First-principles data

Compound; Symmetry; Method; Remark; Energy of mixing from Lu2Ge2O7 and Y2Ge2O7 in the C2/m structure [meV/atom]
monoclinic YLuGe₂O₇; #5; r²SCAN; doubtful: the cell and its end members may not have kept one structure; -2.792